formula	symmetry	functional	remark	undoped Seebeck coefficient at room temperature in the density-of-states scattering model [μV/K]	undoped Seebeck coefficient at 600 K in the density-of-states scattering model [μV/K]	undoped Seebeck coefficient at 900 K in the density-of-states scattering model [μV/K]
Ag2BeSnSe4	I-42m	r2SCAN with spin–orbit coupling	The undoped crystal's own electrons and holes change the coefficient by 10 μV/K or more up to 10¹⁸ per cm³ at 300 K, up to 10¹⁹ at 600 K and up to 10²⁰ at 900 K, and the second set's often at heavier doping and lower temperature too. Those values, of which some even have their sign reversed, hang on the gap, and on giving electrons and holes the same relaxation time. r2SCAN usually makes a gap too narrow. HSE06 gives these bands a gap of 0.64 eV	-245	-118	-78